C22H36N4O12 in P-1
functional: r2SCAN+rVV10
average C Bader charge: 0.57 e
average H Bader charge: 0.20 e
average O Bader charge: -1.26 e
average N Bader charge: -1.14 e

rubidium selenide (Rb2Se5) in P212121, No. 19, (001) surface, outermost layer Se, subsurface RbSe, from the bulk band edges
functional: HSE
surface EA: 3.38 eV

F-43m YNiBi(110)/Fm-3m MgO(100) stack, lattice match 2
functional: r2SCAN+rVV10 with HSE06 band edges
E_v(YNiBi) - E_v(MgO): 3.95 eV
E_c(YNiBi) - E_c(MgO): -2.53 eV

Ge1 Sn1 Te3 in P-31m, No. 162, 2D form, 3 layers thick
functional: LDA
cleavage energy: 0.28 J m⁻²

Ga8SbAs7 in F-43m, interstitial As
functional: r2SCAN with HSE06 band edges
number of unpaired electrons (q = +1): 0.00
number of unpaired electrons (q = 0): 1
number of unpaired electrons (q = -1): 0.00

strontium platinum indium germanide (Sr3PtIn3Ge2) in P-62m, No. 189
functional: r²SCAN
worst-axis resistivity scaling figure of merit ρ_0 × λ: 40.5 ×10⁻¹⁶ Ω m²

Al1 H1 Na1 Sb1 in R-3m, No. 166
functional: r²SCAN
computed minimum vertical band gap in the presence of SOC: 2.33 eV

Ag5AuF4 in Cm
functional: r²SCAN
average volume per atom: 16.2 A^3/atom

Sr2P2Se6 in P21/c, holes
functional: HSE06 with spin–orbit coupling
maximum PF/τ at 300 K: 9.5 ×10¹⁰ W/(m K² s)
maximum PF/τ at 600 K: 15 ×10¹⁰ W/(m K² s)
maximum PF/τ at 900 K: 16 ×10¹⁰ W/(m K² s)

lanthanum palladium scandium selenide (LaPdScSe3) in P21/m, No. 11, hole transport
functional: r2SCAN with spin–orbit coupling
remark: The undoped crystal's own electrons and holes change the coefficient by 10 μV/K or more up to 10²⁰ per cm³ at 300 K, up to 10²⁰ at 600 K and up to 10²⁰ at 900 K, and the second set's often at heavier doping and lower temperature too. Those values, of which some even have their sign reversed, hang on the overlap, and on giving electrons and holes the same relaxation time. r2SCAN can close a real gap. HSE06 gives these bands a gap of 0.21 eV
thermoelectric power (TEP) at 600 K with doping of 1e+18 per cubic centimetre: -32 μV/K
thermoelectric power (TEP) at 600 K with doping of 1e+19 per cubic centimetre: -25 μV/K
thermoelectric power (TEP) at 600 K with doping of 1e+20 per cubic centimetre: 41 μV/K
thermoelectric power (TEP) at 600 K with doping of 1e+21 per cubic centimetre: 27 μV/K

lanthanum zirconium germanide (LaZrGe) in Fmmm, No. 69
functional: GGA-PBEsol
electronic DOS in a window of about ±0.4 eV centered on the Fermi energy: 1.205 states/eV per atom

yttrium aluminum hafnium oxide (YAlHf2O7) in Cmcm, No. 63, O interstitial
functional: the study of a defect (r2SCAN, against HSE06's band edges)
defect formation energy E_f (E_F at midgap, most favorable chemical potentials): 2.35 eV
interstitial formation energy at mid-gap (elemental reference): 1.25 eV